First-principles data

NaCl-type SrO
functional: HSE
cell volume V: 137.0 Å³
number of atoms in the cell: 8
volume per atom: 17.12 Å³

ZnSn3O4 [Pmm2, no. 25]
functional: PBE+D3(BJ)
cell volume V (Z = 1): 139.3 Å³
volume per atom: 17.41 Å³

MgCu2SiSe3Te [Cm]
functional: PET-OMat-S (machine-learned potential)
cell volume V (Z = 2): 381.5 Å³

NaNO3 [Fdd2]
functional: r²SCAN
cell volume V (40 atoms): 497.2 Å³

TiMoN2 [P63/mmc, no. 194]
functional: GGA-PBEsol
cell volume V: 77.14 Å³
number of atoms in the cell: 8

HgZn6Se7 [R3m, no. 160]
functional: HSE
cell volume V (hexagonal axes): 1007 Å³
number of atoms in the cell: 42

Ba2Zn3Sb2O2 [I4/mmm]
functional: r²SCAN
cell volume V: 385.6 Å³
number of atoms in the cell: 18

C12H13NO3RuSi [P-1, no. 2]
functional: r2SCAN+rVV10
cell volume V: 668.4 Å³
number of atoms in the cell: 62
volume per atom: 10.78 Å³

Co2Cu [P-3m1, no. 164]
functional: MACE-MPA-0 (machine-learned potential)
cell volume V (3 atoms): 33.89 Å³

Pb3CdTe4 [Cmmm]
functional: r²SCAN
cell volume V (Z = 2): 530.5 Å³

Li2CoW2O8 [P-1, no. 2]
functional: r²SCAN
cell volume V (Z = 1): 134.8 Å³
volume per atom: 10.37 Å³

VBe12 [I4/mmm, no. 139]
functional: r2SCAN+rVV10
cell volume V (26 atoms): 215.0 Å³

FeNiSi2O6 [C2/c, no. 15]
functional: PBE+U
cell volume V (Z = 4): 430.0 Å³

NbMoPtAl5 [Pmm2, no. 25]
functional: PET-OMat-S (machine-learned potential)
cell volume V: 124.7 Å³
number of formula units Z: 1

Lu4FeC3 [Pm-3m, no. 221]
functional: r²SCAN
cell volume V: 127.5 Å³
number of formula units Z: 1

m-ZrO2
functional: PET-OMat-S (machine-learned potential)
cell volume V (Z = 4): 144.5 Å³

TlMoF4 [C2/c, no. 15]
functional: r2SCAN+U
cell volume V: 395.0 Å³
number of atoms in the cell: 24

SrSc4Si5O17 [P21/m]
functional: r2SCAN0
cell volume V: 630.7 Å³
number of formula units Z: 2

body-centered cubic Mo
functional: CHGNet 0.3.0 (machine-learned potential)
cell volume V: 31.82 Å³
number of atoms in the cell: 2

LiPtGa2 [Fm-3m]
functional: LDA
cell volume V (Z = 4): 219.7 Å³

K2Na2OBr2 [I4/mmm, no. 139]
functional: LDA
cell volume V (14 atoms): 358.8 Å³

rock-salt SrTe [Fm-3m]
functional: r²SCAN
cell volume V: 301.1 Å³
number of atoms in the cell: 8
volume per atom: 37.64 Å³

Bi3InS6 [R3m, no. 160]
functional: HSE06+D3
cell volume V (hexagonal axes, 30 atoms): 714.6 Å³

SnCdO2 [P4mm, no. 99]
functional: PBE+D3(BJ)
cell volume V (4 atoms): 68.11 Å³
volume per atom: 17.03 Å³

Rb2CuAuO4 [Amm2, no. 38]
functional: r2SCAN+D3(BJ)
cell volume V (16 atoms): 321.1 Å³

PbSn3O8 [P2/m, no. 10]
functional: r2SCAN+rVV10
cell volume V: 149.6 Å³
number of atoms in the cell: 12
volume per atom: 12.47 Å³

Cu2IrZn [P4/mmm, no. 123]
functional: BEEF-vdW
cell volume V: 53.29 Å³
number of formula units Z: 1
volume per atom: 13.32 Å³

spinel CdCr2O4 [Fd-3m, no. 227]
functional: rVV10
cell volume V (Z = 8): 659.1 Å³
volume per atom: 11.77 Å³

rutile GeO2
functional: rigid-ion Morse (force field)
cell volume V: 56.42 Å³
number of atoms in the cell: 6
volume per atom: 9.403 Å³

NiSe2 [Pa-3, no. 205]
functional: LDA
cell volume V: 192.9 Å³
number of formula units Z: 4

Ti2Zr3N5 [Immm]
functional: GGA-PBEsol
cell volume V (20 atoms): 217.3 Å³

TiRuTe [F-43m, no. 216]
functional: r²SCAN
cell volume V: 227.3 Å³
number of atoms in the cell: 12